lanthanum silicide (La5Si) [Cmmm] / PBEsol / lowest zone-center optical phonon frequency (negative if imaginary) 35.11 cm⁻¹
hafnium titanium oxide (Hf7TiO16) [P1], at T = 300 K / r²SCAN / third-order force as a percentage of the second-order force for classical thermal displacements 12 / % of heat-carrying phonon scattering from 4ph processes 8 / percentage of lattice thermal conductivity from wave-like tunnelling 14
iron rhodium selenide (FeRh2Se4) [C2/m] / r²SCAN / atomic volume 19.1 Å³/atom
TiIn2 [I41/amd] / r²SCAN / G-modulus 46 GPa / elastic modulus 116 GPa
low kalsilite (KAlSiO4) / r²SCAN / NLO coefficient d_powder 0.21 pm/V / max. d_SHG (all polarizations parallel) 0.34 pm/V / Miller coefficient 0.086 pm/V
skutterudite YRu4P12, (2 1 1) facet, P-terminated, with YRu (out of YRu2) and P beneath / r²SCAN / electron work function 4.43 eV
Nb3SeTe8 [C2/m] / optB88-vdW / DOS near EF (about ±0.4 eV) 0.750 states/eV per atom
La3SbS2 [Immm] / r²SCAN+rVV10 / volume-normalized absorption cross section of a small nanosphere in water (400–700 nm) 14 μm²/μm³ / volume-normalized absorption cross section of a small nanosphere in water (700–1350 nm) 22 μm²/μm³
Sr6HoSc(BO3)6 [R-3] / r²SCAN / mean Bader charge on strontium atoms 1.66 e / mean Bader charge on holmium atoms 2.26 e / mean Bader charge on scandium atoms 2.13 e / mean Bader charge on boron atoms 2.39 e / mean Bader charge on oxygen atoms -1.59 e
Ti2GeWN6 [Pna21] / r²SCAN / density ρ 6.66 g/cm³ / cohesive energy (E_coh) 5.86 eV atom⁻¹
hafnium zirconium sulfide (HfZrS6) [Pm] / LDA / orientationally averaged effective hole mass (harmonic average) 0.650 m_0
lithium fluoride (LiF3) [R-3m] / r²SCAN / energy above hull (E_hull) 102 meV per atom / cohesive energy (E_coh) 2.56 eV atom⁻¹ / density ρ 2.46 g/cm³
Mn2Rh3O7(OH) [Cm] / r²SCAN / atomic volume 10.1 Å³/atom
lithium protactinium titanium telluride (Li3PaTi2Te6) [C2/m] / r²SCAN+rVV10 / atomic volume 25.4 Å³/atom
lithium cobalt iodide (Li2CoI4) [I-42m] / r²SCAN+U+rVV10 shifted to the HSE06 gap / direct optical absorption onset E_onset at 1 μm⁻¹ 3.51 eV / calculated energy difference ΔE (absorption onset minus band gap) 0.12 eV / direct optical absorption onset E_onset at 10 μm⁻¹ 3.69 eV / optical absorption coefficient for vertical transitions at a wavelength of 589 nm 0.00 per μm / ideal solar cell efficiency η (thickness L = 0.5 μm, direct absorption) 1.2 %
Zr-Al compound Zr5Al [Cm] / r²SCAN / electric field gradient (EFG) Vzz at aluminum nuclei 2.17 ×10²¹ V/m² / ηQ(Al) 0.14 / magnitude of CQ(Al) 7.69 MHz / highest Al NQR frequency 2.30 MHz